fcc Co (100) covered by tetragonal Nb$_3$Si$_2$ (100) was studied in r2SCAN+rVV10, where its work of separation equals 4.10 J/m², its shortest distance across equals 2.32 Å and its contact potential equals -0.98 eV.
AgAuCaZn$_2$ (Imm2, No. 44) was studied in r²SCAN, where its nearest neighbours (Au–Zn) equals 2.52 Å, its nearest neighbours (Ag–Zn) equals 2.56 Å, its nearest neighbours (Zn–Zn) equals 2.64 Å and its nearest neighbours (Ca–Au) equals 3.11 Å.
Within r²SCAN, CeNa$_3$Se$_6$Ti$_2$ (C2/m, No. 12) is found to have a formation energy of -1.55 eV/atom.
Within r²SCAN, Ge$_2$Rh$_5$Th$_2$ (P4/mmm, No. 123) is found to have a unscreened plasma energy of free electrons of 3.30 eV, a least unscreened plasma energy over polarisations of 2.75 eV, a lowest plasmon of 13.62 eV, a sunlight absorbed by an opaque piece of 43 %, a daylight through a 10 nm film of 22 % and a width of hyperbolic range of 0.00 eV.
Within rVV10, S$_3$Se$_2$TeZr$_3$ (P3m1, No. 156) (-2.4% biaxial strain in the (0001) plane) (remark: without LO-TO splitting) is found to have a highest zone-center phonon frequency of 331 cm-1.
Within r²SCAN, Ca$_3$LaP$_3$ (P2$_1$3, No. 198) is found to have a shear modulus of 32.9 GPa, a Young's modulus of 82.1 GPa, a Poisson ratio of 0.25, a density of 3.38 g/cm³, a hydrostatic bulk modulus of 54.4 GPa and a universal anisotropy index of 0.31.
Within GGA-PBEsol, BaMo$_6$N$_{39}$Ti$_{30}$ (P$\bar{3}$1m, No. 162) is found to have a net magnetic moment of 0.00 μB/atom.
Ba3HfSe5 (P4/mbm) was studied in r²SCAN, where its formation energy equals -2.08 eV/atom.